Calculated properties

## Mo$_{2}$ZnO$_{4}$ (space group Fd$\bar{3}$m)
r²SCAN+U results
lead of the best altermagnetic order over the best other: -4.3 meV per magnetic atom